Calculated properties

## wurtzite ZnSe (P63mc), holes
HSE06 + spin-orbit coupling results
thermopower at 600 K for a doping level of 1e+18 cm⁻³: 589 μV/K
thermopower at 600 K for a doping level of 1e+19 cm⁻³: 393 μV/K
thermopower at 600 K for a doping level of 1e+20 cm⁻³: 208 μV/K
thermopower at 600 K for a doping level of 1e+21 cm⁻³: 76 μV/K

## ordered Cs₀.₅Rb₀.₅LaO₂ (No. 187)
MACE-MPA-0 (machine-learned potential) results
single-crystal elastic constant C44: 16.62 GPa
ν_VRH: 0.289
polycrystalline P-wave velocity: 4.295 km/s
aggregate shear-wave velocity VS: 2.339 km/s
θD^el: 282.0 K

## RhFeZr₂ (No. 123)
r2SCAN + spin-orbit coupling results
orbital moment μL of Fe for spins parallel to the c axis: 0.028 μ_B
orbital moment μL of Rh for spins parallel to the c axis: -0.002 μ_B
m_orb(Rh) for M ∥ a: 0.007 μ_B

## In₂ZnAg₆ (No. 136)
r²SCAN results
DOS at EF: 0.26 per eV per atom

## amorphous Ti60Zr28Mg12 oxide
r2SCAN+rVV10 results
remark: a learned potential made the glass
harmonic specific heat at 100 K: 0.213 J/(g K)
harmonic specific heat at 150 K: 0.351 J/(g K)
harmonic specific heat at 200 K: 0.461 J/(g K)
harmonic specific heat at 250 K: 0.544 J/(g K)
harmonic specific heat at 300 K: 0.604 J/(g K)
harmonic specific heat at 400 K: 0.682 J/(g K)

## Al₂CuMn (No. 123)
r²SCAN results
net spin moment: 0.00 μB/atom

## Al₃B₂As₅ (No. 160), +1.2% biaxial strain in the (10-10) plane
r²SCAN results
wavenumber of the lowest-lying optical phonon at the Brillouin zone centre (negative if imaginary): 57.45 cm^-1

## SbOF₃ (No. 19), at 300 K
r²SCAN results
phonon frequency at 50% of cumulative κ_lat (grain size 100 nm): 47 cm^-1
phonon frequency at 90% of cumulative κ_lat (grain size 100 nm): 242 cm^-1

## Zn₃NiAg₄ (No. 123)
GGA-PBEsol results
average volume per atom: 14.7 Å³ per atom

## TiPo (No. 194)
rev-vdW-DF2 results
remark: doubtful: it includes the strain energy of another functional's geometry
E_form: -0.20 eV/atom

## Pt₄PdTa (No. 12)
r²SCAN results
ωp: 4.10 eV
√⟨v_F²⟩: 4.29 ×10⁵ m/s
interconnect figure of merit ρλ: 14.4 ×10⁻¹⁶ Ω m²
lowest plasma frequency ωp: 3.64 eV
maximum Drude plasma frequency: 4.69 eV
resistivity scaling figure of merit ρλ for the best axis: 12.8 ×10⁻¹⁶ Ω m²

## Al₂ScGe (No. 139)
r²SCAN results
DOS at EF: 0.26 per eV per atom

## monoclinic Ga2S3 (Cc), electrons
r2SCAN + spin-orbit coupling results
maximum PF/τ at 300 K: 8.0 ×10¹⁰ W/(m K² s)
maximum PF/τ at 600 K: 24 ×10¹⁰ W/(m K² s)
maximum PF/τ at 900 K: 42 ×10¹⁰ W/(m K² s)

## Ca4BiTe2I (I4/mmm), (100) surface, 15.8 Å film
GGA-PBEsol results
surface energy: 0.35 J m⁻²

## cubic PrMg₂(111) deposited on monoclinic MgV₂O₆(201)
r2SCAN+rVV10 results
remark: this method failed a lab check: work of separation
interfacial work of separation: 3.50 J m⁻²

## Gd2TeSe2 (Immm)
r2SCAN+rVV10 results
me*: 0.58 m0

## Cu₂AsPO₇ (No. 8)
r2SCAN+U results
E_hull: 10 meV atom⁻¹
density: 4.51 g/cm^3

## MnCl₃F₄ (No. 2)
r2SCAN+rVV10 results
DOS at EF: 0.30 per eV per atom

## CdCaBaSb₂ (No. 36)
r²SCAN results
remark: without LO-TO splitting
ω_max(Γ): 214 cm^-1

## InCu₂Mg₂ (No. 12)
r²SCAN results
average volume per atom: 17.6 Å³ per atom

## AlKSe₂ (No. 140), +2.4% biaxial strain in the (001) plane, other dimensions held
r²SCAN results
remark: doubtful
directional harmonic mean hole mass ⟨1/mh*⟩⁻¹: 1.304 m0

## CuBiBaSe₃ (No. 11)
r2SCAN+rVV10 and r2SCAN results
Froehlich coupling parameter of the electron polaron: 1.35
Eb (electron polaron): 28 meV
valence-band Fröhlich constant: 3.19
hole polaron binding energy: 67 meV
effective longitudinal optical phonon frequency: 20 meV

## wolframite-type manganese molybdate, at 300 K
r2SCAN+U results
grain-interior phonon thermal conductivity parallel to a at 100 nm grain size: 3.6 W m⁻¹ K⁻¹
phonon thermal conductivity in the b direction inside one 100 nm grain: 2.2 W m⁻¹ K⁻¹
c-axis κph within one 100 nm crystallite: 5.9 W m⁻¹ K⁻¹

## NaK₅Cl₆ (No. 12)
r2SCAN+rVV10 results
m*_DOS (electrons): 0.44 m0
effective conduction band density of states (300 K): 7.4e+18 cm^-3
energy distance from the lowest conduction band to the next: 1.94 eV
mh*: 3.8 m0
effective hole mass for density of states calculations: 5.9 m0
effective density of states in the valence band at 300 K: 3.6e+20 cm^-3